{"formula": "rhombohedral Pd3Ag2", "sg": "R-3m, no. 166", "xc": "DFT (r2SCAN)", "mean atoms-in-molecules (AIM) basin volume for Pd [Å³]": 15.7, "mean atoms-in-molecules (AIM) basin volume for Ag [Å³]": 15.9}
{"formula": "monoclinic Os4Al13", "sg": "C2/m, no. 12", "xc": "DFT (r2SCAN)", "mean atoms-in-molecules (AIM) basin volume for Os [Å³]": 41.0, "mean atoms-in-molecules (AIM) basin volume for Al [Å³]": 7.3}
{"formula": "Hf2TiPd4P4", "sg": "Pm", "xc": "DFT (r2SCAN)", "mean atoms-in-molecules (AIM) basin volume for Hf [Å³]": 12.8, "mean atoms-in-molecules (AIM) basin volume for Ti [Å³]": 10.1, "mean atoms-in-molecules (AIM) basin volume for Pd [Å³]": 17.0, "mean atoms-in-molecules (AIM) basin volume for P [Å³]": 18.3}
{"formula": "orthorhombic CsBeCrS3", "sg": "Cmcm, no. 63", "xc": "DFT (r2SCAN)", "mean atoms-in-molecules (AIM) basin volume for Cs [Å³]": 34.7, "mean atoms-in-molecules (AIM) basin volume for Be [Å³]": 2.0, "mean atoms-in-molecules (AIM) basin volume for Cr [Å³]": 9.8, "mean atoms-in-molecules (AIM) basin volume for S [Å³]": 28.2}